Compound & Space group & Method & Remark & Result \\
\hline
CsRbCoH₅ & #11 & r2SCAN & - & conventional cell volume 274.1 Å³; number of formula units Z 2 \\
In4GaP2Sb3 & R3m & PET-OMat-S (machine-learned potential) & - & volume of the conventional unit cell (hexagonal axes) 932.2 Å³; number of atoms in the cell 30 \\
Ca₂Rh₃Zn & #166 & SevenNet-0 (machine-learned potential) & - & cell volume (hexagonal axes, 18 atoms) 332.0 Å³; volume per atom 18.44 Å³ \\
inverse perovskite Ba₃PbO & #221 & PET-OMAD-S (machine-learned potential) & - & cell volume (5 atoms) 160.1 Å³ \\
YReCoSi₂ & #129 & r2SCAN & - & cell volume 157.7 Å³; number of atoms in the cell 10; volume per atom 15.77 Å³ \\
fcc elemental iron & - & revPBE & not the ground state & unit-cell volume (4 atoms) 43.11 Å³ \\
K₂Pb₃P & #166 & PET-OMat-S (machine-learned potential) & doubtful: it relaxed to a cell whose proportions differ from the given one's by over 8% & unit cell volume (hexagonal axes, Z = 3) 596.4 Å³ \\
Fe₆Co₂NiPd₃ & #12 & EAM (force field) & - & volume of the conventional unit cell (24 atoms) 300.4 Å³ \\
IrRh₃ & #221 & PET-OMAD-S (machine-learned potential) & - & volume of the conventional unit cell (4 atoms) 54.50 Å³; volume per atom 13.63 Å³ \\
CaTa₂O₆ (calcium metatantalate) & #123 & PET-OMat-S (machine-learned potential) & - & unit-cell volume 123.9 Å³; number of atoms in the cell 9; volume per atom 13.76 Å³ \\
MgPtGa₃ & #107 & r2SCAN & - & unit-cell volume 176.6 Å³; number of atoms in the cell 10 \\
BaRhPt & #91 & PBE & - & volume of the unit cell (Z = 4) 252.4 Å³ \\
Fe₂P₂O₇ (iron(II) diphosphate) & #12 & r²SCAN+U & - & cell volume (Z = 2) 397.1 Å³; volume per atom 18.05 Å³ \\
K₂CoO₂ & #72 & r2SCAN & - & volume of the conventional unit cell 331.8 Å³; number of atoms in the cell 20 \\
CaNiO₃ & #148 & r²SCAN+U & - & cell volume V (hexagonal axes) 335.1 Å³; number of atoms in the cell 30; volume per atom 11.17 Å³ \\
Sc₂Ba₂CuO₆ & #139 & MACE-MPA-0 (machine-learned potential) & - & volume of the conventional unit cell (Z = 2) 335.8 Å³ \\
AgCuZnSiTe₄ & #82 & HISS & - & conventional cell volume (Z = 2) 451.3 Å³ \\
TiN (titanium(III) nitride) & #221 & HSE06 & - & cell volume V 68.92 Å³; number of formula units Z 3 \\
NaO (disodium peroxide) & #64 & PBEsol & - & conventional cell volume 206.5 Å³; number of atoms in the cell 16 \\
AgCdInS₃ & #9 & r²SCAN+rVV10 & - & volume of the unit cell (24 atoms) 589.9 Å³; volume per atom 24.58 Å³ \\
Pd₂Pt₂Al & #139 & r2SCAN & - & volume of the conventional unit cell 147.1 Å³; number of atoms in the cell 10 \\
Ag₂InGaTe₄ & #82 & HSEsol & - & volume of the conventional unit cell 499.7 Å³; number of atoms in the cell 16; volume per atom 31.23 Å³ \\
RbSe3Br & R3m & MACE-MPA-0 (machine-learned potential) & - & conventional cell volume (hexagonal axes) 530.5 Å³; number of atoms in the cell 15 \\
TiMoB & #63 & r2SCAN & - & cell volume (12 atoms) 145.8 Å³ \\